First-principles data

Formula	Space group	System	Theory	Remark	Result
TlMnCrCl6	F-43m, cubic	-	r2SCAN meta-GGA	-	volume 25.5 Å³ per atom
LaCuOI2	P4/nmm, tetragonal	-	r2SCAN+D4	-	energy of formation -1.93 eV per atom
Tl6Ca2O5	C2/m, monoclinic	-	r2SCAN+rVV10	-	net moment 0.00 μB per atom
D022 NbAl3	I4/mmm	at 5 GPa	r2SCAN meta-GGA	doubtful	resistivity from phonons at 300 K (in the basal plane) 18.77 μΩ cm; resistivity from phonons at 300 K (along c) 17.47 μΩ cm; electron-phonon coupling constant λ 0.061; electrons' mean free path at 300 K 56.77 nm